(010)-oriented monoclinic AsMo2S2 surface (P21/m), 6.3 Å thick film; PET-OMAD-S (machine-learned potential); γ_surf 1.35 J m-2
(30-2)-oriented monoclinic Ge4Sc2Ti3 surface (P21/c); DFT-r2SCAN; γ_surf 1.68 J m-2
Nb2Te2Se (P21/m), (10-1) surface; r2SCAN+rVV10; γ_surf 0.35 J m-2
Ba2Al3Si (Pmm2), (012) surface; DFT-r2SCAN; γ_surf 0.75 J m-2
(10-10)-oriented hexagonal I3Mo surface (P63/mcm); r2SCAN+U+rVV10; γ_surf 0.12 J m-2
AuSb (Fm-3m), (110) surface, 4.0 Å film; DFT-HSE06 (remark: doubtful: it includes the strain energy of another functional's geometry); γ_surf 0.65 J m-2
(100)-oriented orthorhombic AsBaIn surface (Pnma), 7.8 Å thick film; DFT (LDA) (remark: doubtful: it includes the strain energy of another functional's geometry); γ_surf 0.80 J m-2
(112)-oriented tetragonal O3U surface (I41/amd); DFT-r2SCAN (remark: may be polar); γ_surf 0.74 J m-2
(110)-oriented wurtzite-derived GeMgN2 surface; DFT-r2SCAN (remark: may be polar); γ_surf 2.10 J m-2
(101)-oriented orthorhombic La2Te surface (Pnma); r2SCAN+rVV10; γ_surf 0.77 J m-2
(116)-oriented tetragonal Al5Ti2Zr surface (I4/mmm); DFT-r2SCAN; γ_surf 1.85 J m-2
SrRh3Sb2 (C2/m), (201) surface; DFT-PBEsol; γ_surf 1.21 J m-2
(100)-oriented tetragonal BrK3O surface (P4/mbm), 14.5 Å thick film; DFT-r2SCAN; γ_surf 0.30 J m-2
SmPtGa (Pnma), (201) surface; DFT-r2SCAN; γ_surf 1.29 J m-2
(10-14)-oriented rhombohedral CW3 surface (R-3c); DFT-r2SCAN; γ_surf 2.90 J m-2
(110)-oriented δ-AlLiO2 surface, 8.2 Å thick film; SCAN+rVV10 (remark: doubtful: it includes the strain energy of another functional's geometry); γ_surf 2.39 J m-2
(100)-oriented orthorhombic CGe3Sn2 surface (Imm2), 9.7 Å thick film; PBEsol+D3 (remark: doubtful: it includes the strain energy of another functional's geometry); γ_surf 0.74 J m-2
(041)-oriented orthorhombic Hf3InN surface (Cmcm); DFT-PBEsol; γ_surf 2.06 J m-2
(20-1)-oriented monoclinic C5Ta5Zr surface (C2/m); DFT-r2SCAN; γ_surf 2.03 J m-2
(111)-oriented tetragonal B2BeIr5Sc2 surface (P4/mbm); DFT-r2SCAN; γ_surf 2.59 J m-2
(101)-oriented tetragonal CrIr surface (P4/mmm), 6.4 Å thick film; DFT-PBEsol (remark: doubtful); γ_surf 2.85 J m-2
(114)-oriented tetragonal Au4Pd2Sc3 surface (I4/mmm); DFT-r2SCAN; γ_surf 1.35 J m-2
Cs8O(N3)3(SeO4)F (P1), (010) surface; r2SCAN+rVV10 (remark: perhaps lowered by a distortion); γ_surf 0.30 J m-2
(100)-oriented monoclinic Cu2O10P2U surface (C2/m), top layer half a plane of Cu, then 2 O; DFT-r2SCAN; γ_surf 0.58 J m-2